| Formula | Symmetry | Theory | Convex hull distance ΔE_hull [meV atom⁻¹] | E_coh per atom [eV/atom] | D(EF) [per eV per atom] | γ_band [mJ/(mol K²)] | Calculated density [g cm⁻³] |
|---|---|---|---|---|---|---|---|
| YRh2Al2 intermetallic | #129 | r2SCAN | 69 | 5.41 | 0.49 | 5.75 | 6.54 |